We ran PBEsol+D3 on 3C-germanium carbide and found that its volume of the conventional unit cell (8 atoms) is 95.39 Å³.
We ran GGA-PBEsol on Ru4GeSn (space group P-6m2) and found that its volume of the conventional unit cell is 88.14 Å³, its number of formula units Z is 1 and its volume per atom is 14.69 Å³.
We ran r²SCAN on BeN4Zr3 (space group R3m, no. 160) and found that its volume of the conventional unit cell (hexagonal axes, Z = 3) is 273.4 Å³.
We ran GGA-PBEsol on HfNi4Si4Zr (space group Cmmm, no. 65) and found that its volume of the conventional unit cell is 266.6 Å³ and its number of atoms in the cell is 20.
We ran PET-OMAD-S (machine-learned potential) on In3Lu (space group Pm-3m, no. 221) and found that its volume of the conventional unit cell is 92.90 Å³ and its number of formula units Z is 1.
When AgAu3Hg2S4 (space group P-1, no. 2) is calculated with r2SCAN+rVV10, the volume of the conventional unit cell (Z = 1) is 229.6 Å³.
We ran PET-MAD-S 1.6 (machine-learned potential) on PbFCl-type barium hydride chloride and found that its volume of the conventional unit cell (Z = 2) is 139.4 Å³.
We ran r2SCAN+D4 on F2Hg7O6 (space group P-1, no. 2) and found that its volume of the conventional unit cell is 254.7 Å³, its number of atoms in the cell is 15 and its volume per atom is 16.98 Å³.
We ran r2SCAN+rVV10 on LiSr3Tl (space group Cmcm) and found that its volume of the conventional unit cell is 760.2 Å³ and its number of atoms in the cell is 20.
We ran PET-MAD-S 1.6 (machine-learned potential) on AcCs2LaS3Se (space group Pm, no. 6) and found that its volume of the conventional unit cell (8 atoms) is 274.4 Å³.
We ran MACE-MPA-0+D3(BJ) (machine-learned potential) on AlCu2S4Tl (space group I-4, no. 82) and found that its volume of the conventional unit cell is 318.1 Å³ and its number of formula units Z is 2.
When InNSc2Y (space group P4/mmm, no. 123) is calculated with r2SCAN+D3(BJ)-ATM, the volume of the conventional unit cell (5 atoms) is 95.30 Å³.